compound  symmetry  theory  remark  final-state energy for CH4 dissociation onto adjacent sites (r2SCAN) [eV]
intermetallic Y3NiSn2(101) surface  Pnma, #62  r2SCAN  on (101), C next to Y, H to Ni and Y  -1.26